Calculated properties

## BaSrCaWO6 (Cm)
r²SCAN results
energy above the ground-state hull: 14 meV/atom
cohesive energy (E_coh): 6.14 eV atom⁻¹
theoretical density: 6.29 g/cm3
formation energy with SOC: -3.047 eV atom⁻¹

## Na5AuP2 (P63/mmc)
r²SCAN results
CBM effective mass: 0.44 m₀

## paracelsian-type SrGa2Si2O8, at 300 K
r²SCAN results
lattice thermal conductivity κL in the a direction: 3.0 W/(m·K)
κph ∥ b: 2.6 W/(m·K)
κ_lat (c axis): 3.5 W/(m·K)

## Sc4Os3In (Cmmm), (110) surface
r²SCAN results
specific surface energy: 1.79 J/m^2

## Y2In3Si2 (C2/m)
r²SCAN results
number of electrons in occupied 3p states per Si atom: 2.9
mean energy of the filled silicon 3p states measured from the Fermi level: -3.56 eV

## La5Pt2In (I4/mcm)
r²SCAN results
principal component of the electric field gradient at the indium site: -3.34 ×10²¹ V/m²
In quadrupolar asymmetry parameter ηQ: 0.00
magnitude of e²qQ/h at the In site: 62.4 MHz
highest In NQR frequency: 10.4 MHz

## CoMnPa2O8 (I-4)
r2SCAN+U results
E_form: -2.89 eV atom⁻¹

## α-quartz SiO2 (P3221), vacancy of O next to interstitial H
PBE0 results
remark: v_O–H_i(+3) is lower with its parts further apart; v_O–H_i(+3) may not be converged
(3+/1+) level relative to the valence band maximum: 1.60 eV

## KOH·H2O (P21/c)
r²SCAN results
ΔE(VB1–VB2): 0.00 eV

## Be2TeS (I-42d), at 600 K
r²SCAN results
median free path of the heat carriers: 120 nm
median group velocity of heat-carrying phonons: 3.1 km/s
thermal-conductivity-weighted median phonon lifetime: 41 ps

## ZnHg3S4 (I-42m)
GGA-PBEsol results
E_form: -0.35 eV atom⁻¹

## SiGe3S8 (I-42m)
HSE06+D3(BJ) results
remark: doubtful: it includes the strain energy of another functional's geometry
E_form: -0.56 eV atom⁻¹

## ScCo2RhB (P4/mmm)
r²SCAN results
interband imaginary permittivity ε″ at 3 eV: 17
interband imaginary permittivity ε″ at 5 eV: 8.1

## Zr4Ni (C2/m)
r²SCAN results
magnetic moment per atom: 0.00 μB per atom

## Zr2Ti5NiSi8 (Pm), neutral titanium-on-silicon antisite defect (site 8 of 8), 32-atom cell
HISS results
electronic density of states near the Fermi level (within about 0.4 eV): 0.409 states/eV per atom

## delafossite CuGaO2 (R-3m), C on O's site
HSE results
remark: further charges may be stable
(0/1-) level relative to the valence band maximum: 0.99 eV
(0/1-) level's depth below the conduction band minimum: 1.46 eV
(1-/2-) level relative to the valence band maximum: 1.58 eV
(1-/2-) level's depth below the conduction band minimum: 0.87 eV

## beta-Ga2O3, chlorine interstitial
r2SCAN with HSE06 band edges results
no-phonon line energy for hole trapping by the defect in charge state -1: 2.38 eV
relaxation energy for hole capture in charge state -1: 1.22 eV
⟨ħω⟩ (h⁺ capture, initial q = -1): 41 meV
lower limit of the Huang-Rhys parameter for hole capture at q = -1: 29.4
classical energy barrier for hole capture by multiphonon emission at charge -1: 0.28 eV
peak photon energy emitted if hole capture by the -1 charge state is radiative: 1.16 eV

## Y3LuS4Te2 (P-1), P-1 order with 43% unlike pairs
r²SCAN results
E_form: -2.16 eV atom⁻¹

## I213 Hg3S2Cl2(100) on P42/mnm TiO2(100)
r2SCAN+rVV10 results
interfacial work of separation: 0.486 J/m^2
shortest interatomic distance across the interface: 2.16 Å
interface dipole Δ: -0.246 eV

## a-Y2O3, carbon interstitial
HSE results
remark: this method failed its lab check; a learned potential made the glass
σ of ε(+4/+3) − E_VBM over sites: 0.56 eV
σ of ε(+3/+2) − E_VBM over sites: 0.49 eV
σ of ε(+2/+1) − E_VBM over sites: 0.39 eV
σ of ε(0/-1) − E_VBM over sites: 0.25 eV
σ of ε(-1/-2) − E_VBM over sites: 0.15 eV
σ of ε(-2/-3) − E_VBM over sites: 0.47 eV

## La4Si2Sb (I-42d), gallium dopant on a silicon site, 1 in 8
LDA results
electronic density of states near the Fermi level (within about 0.4 eV): 0.774 states/eV per atom

## Cu4PtAl5 (P4/mmm)
GGA-PBEsol results
lowest optical phonon frequency at Γ (imaginary shown as negative): 64.81 cm-1

## Y2PdGe3 (P6/mmm)
r²SCAN results
average Bader volume per Y atom: 16.2 Å³
average Bader volume per Pd atom: 23.6 Å³
average Bader volume per Ge atom: 22.6 Å³

## HoIr (Pm-3m)
r²SCAN results
remark: 4f moments left out
spin moment per Ir atom: 0.19 Bohr magnetons